Compound  Symmetry  Method  Result
12R-Ba₄CeMn₃O₁₂  -  r2SCAN+U  conventional cell volume (hexagonal axes, 60 atoms) 842.4 Å³; volume per atom 14.04 Å³
LaAt₃  Cmcm  PET-MAD-S 1.6+D3(BJ) (machine-learned potential)  conventional cell volume (Z = 4) 661.8 Å³
ordered Sc₀.₅Al₀.₅N  R-3m  PBE  cell volume (hexagonal axes, 12 atoms) 119.7 Å³
Np2Zr3Si4  P63/mcm  r2SCAN  unit cell volume 346.1 Å³; number of atoms in the cell 18
WMoB2  Amm2  r2SCAN  cell volume (8 atoms) 82.56 Å³
Tl₂Ra₃O₆  I4/mmm  r2SCAN  cell volume V 428.1 Å³; number of formula units Z 2
Sc₂Rh₄CdAl  P4/mmm  HSE06  unit cell volume (8 atoms) 123.8 Å³; volume per atom 15.47 Å³
La₄BiAsS₂  P2/m  r2SCAN+rVV10  conventional cell volume (Z = 1) 231.7 Å³